DFT results

We ran r²SCAN+rVV10 with HSE06 band edges on Te<sub>i</sub> in Mg<sub>3</sub>ZnTe<sub>4</sub> (P-43m) and found that its E<sub>ZPL</sub> (hole capture, initial charge -2) is 1.92 eV, its reorganization energy for hole capture by the q = -2 defect is 0.53 eV, its emission peak energy for radiative hole capture in charge state -2 is 1.38 eV and its FWHM at 300 K of the luminescence from hole capture by a centre of charge -2 is 0.40 eV.
We ran r²SCAN+U on manganese niobate (Pbcn) and found that its closest Nb–O contact distance is 1.80 Å and its closest Mn–O contact distance is 2.14 Å.
When FeRh<sub>5</sub>Pt<sub>2</sub> (I4/mmm) is calculated with r²SCAN, the iron 3d occupation number per atom is 6.4, the occupied Fe 3d band center relative to the Fermi level is -3.57 eV, the rhodium 4d occupation number per atom is 8.2, the occupied Rh 4d band center relative to the Fermi level is -2.81 eV, the platinum 5d occupation number per atom is 8.9 and the occupied Pt 5d band center relative to the Fermi level is -3.72 eV.
When Sc4Ir3Pt (R-3m) is calculated with r²SCAN, the average volume of scandium atoms by Bader partitioning is 9.6 Å³, the average volume of iridium atoms by Bader partitioning is 24.2 Å³ and the average volume of platinum atoms by Bader partitioning is 23.9 Å³.
When Sc<sub>3</sub>IrGa<sub>3</sub>Sn<sub>2</sub> (P-62m) is calculated with r²SCAN, the bulk modulus B is 91 GPa.
We ran r²SCAN+rVV10 on KZnF<sub>3</sub>(100) (Pm-3m) on a Cu<sub>3</sub>NbSe<sub>4</sub>(100) (P-43m) substrate and found that its shortest interfacial contact distance is 1.92 Å.
When PtSb(10-11) (P6<sub>3</sub>/mmc) on a LiH(100) (Fm-3m) substrate, fit 2 is calculated with r²SCAN+rVV10 (remark: this method failed a lab check: work of separation), the ideal work of separation (W<sub>sep</sub>) is 1.24 J/m2.
When Sc<sub>3</sub>P<sub>2</sub>Te (P-3m1) is calculated with r²SCAN, the electronic density of states N(E<sub>F</sub>) with SO coupling is 0.25 per eV per atom.